At the DFT (LDA) level, Ba$_3$CaSe$_4$ [P4/mmm, tetragonal] shows a volume of the unit cell of 256.6 Å³ and a number of formula units Z of 1.

At the DFT-r2SCAN level, AgAu$_5$Si [P4/mmm, tetragonal] shows a unit cell volume of 123.3 Å³ and a number of atoms in the cell of 7.

According to optPBE-vdW, MgHg$_4$S$_4$Se [Imm2, orthorhombic] has a unit cell volume of 544.1 Å³ and a number of formula units Z of 2.

At the DFT-r2SCAN level, MgAgP [P4/nmm] shows a unit cell volume (Z = 2) of 105.9 Å³.

At the r2SCAN+rVV10 level, AuSbTe3 [P-3m1] shows a unit-cell volume of 848.7 Å³, a number of atoms in the cell of 30 and a volume per atom of 28.29 Å³.

At the DFT-PBEsol level, delafossite copper(I) aluminate [R-3m, rhombohedral] shows a unit cell volume (hexagonal axes, 12 atoms) of 120.3 Å³.

According to DFT-r2SCAN, Be$_2$CdZn$_2$Se$_5$ [I-4m2, tetragonal] has a conventional cell volume (Z = 2) of 430.3 Å³ and a volume per atom of 21.52 Å³.

According to SOGGA11, YZn2Ga2 [Fmmm] has a conventional cell volume of 390.1 Å³, a number of formula units Z of 4 and a volume per atom of 19.50 Å³.

According to DFT-r2SCAN, Ba$_{32}$Y$_{15}$CuO$_{48}$F$_{16}$ [Cm, monoclinic] has a unit cell volume (Z = 2) of 4133 Å³ and a volume per atom of 18.45 Å³.

According to DFT-r2SCAN, GdCu$_5$In [Pnma, orthorhombic] has a cell volume (28 atoms) of 429.5 Å³.

According to PET-OMAD-S (machine-learned potential), GaVC2 [#156] has a unit cell volume of 142.7 Å³ and a number of atoms in the cell of 12.

At the SevenNet-l3i5 (machine-learned potential) level, CsSbSTe [R3m, rhombohedral] shows a unit-cell volume (hexagonal axes, 12 atoms) of 420.9 Å³ and a volume per atom of 35.08 Å³.

At the HISS level, TiMoGeC3 [P3m1] shows a conventional cell volume of 147.9 Å³ and a number of atoms in the cell of 12.

At the DFT-r2SCAN level, Sn$_4$SSe$_2$Te [R3m, rhombohedral] shows a conventional cell volume (hexagonal axes) of 680.3 Å³, a number of formula units Z of 3 and a volume per atom of 28.35 Å³.

At the r2SCAN+rVV10 level, FeZn2Cu [P4/mmm] shows a unit cell volume (4 atoms) of 49.51 Å³.

At the PET-MAD-S 1.6 (machine-learned potential) level, ordered AlP$_{0.5}$Sb$_{0.5}$ [C2, monoclinic] shows a unit cell volume (8 atoms) of 197.8 Å³.

According to DFT-r2SCAN, TlSrVO$_4$ [P2$_1$2$_1$2$_1$, orthorhombic] has a conventional cell volume (Z = 4) of 444.4 Å³.

According to DFT-HSE06, YCuSnS3 [#11] has a cell volume V of 265.4 Å³ and a number of formula units Z of 2.

According to DFT-PBEsol, zinc-blende Si$_{0.5}$Ge$_{0.5}$ [F-43m, cubic] has a conventional cell volume of 171.6 Å³ and a number of atoms in the cell of 8.

According to rev-vdW-DF2, AlBNP [P3m1, trigonal] has a volume of the conventional unit cell of 52.46 Å³ and a number of atoms in the cell of 4.

According to DFT-r2SCAN, KCuZrTeSe$_2$ [Cmcm, orthorhombic] has a volume of the unit cell of 649.4 Å³ and a number of formula units Z of 4.

At the GFN1-xTB (tight binding) level, ordered Sn$_{0.25}$Si$_{1.25}$Ge$_{0.5}$C [P3m1, trigonal] shows a conventional cell volume of 179.8 Å³ and a number of atoms in the cell of 12.

According to CHGNet 0.3.0 (machine-learned potential), WMoO6 [P4/mmm] has a cell volume V of 114.5 Å³ and a number of atoms in the cell of 8.

According to DFT-r2SCAN, Sr6Sn2ON [Fm-3m] has a unit cell volume of 1116 Å³, a number of formula units Z of 4 and a volume per atom of 27.89 Å³.

According to r2SCAN+rVV10, CsCeSiS4 [Pnma] has a volume of the unit cell of 765.8 Å³ and a number of formula units Z of 4.

According to OFR2, Ti$_4$HfC$_4$ [I4/m, tetragonal] has a volume of the unit cell (18 atoms) of 210.5 Å³.

According to DFT-r2SCAN, AuYO$_2$ [P6$_3$/mmc, hexagonal] has a unit cell volume (Z = 2) of 114.9 Å³ and a volume per atom of 14.36 Å³.

At the TM level, AuCu$_5$ [P-62m, hexagonal] shows a volume of the unit cell (6 atoms) of 73.93 Å³ and a volume per atom of 12.32 Å³.

At the mBEEF level, Y$_3$Te$_2$Se$_2$ [C2/m, monoclinic] shows a cell volume V of 423.3 Å³ and a number of atoms in the cell of 14.

According to DFT-PBE, post-aragonite barium carbonate has a volume of the unit cell (10 atoms) of 138.6 Å³.

According to DFT-PBEsol, CrCu$_3$Te$_3$Se [R3m, rhombohedral] has a cell volume V (hexagonal axes, 24 atoms) of 566.7 Å³ and a volume per atom of 23.61 Å³.

According to DFT-PBEsol, CaZnO$_2$ [I4$_1$/amd, tetragonal] has a unit cell volume of 186.7 Å³ and a number of atoms in the cell of 16.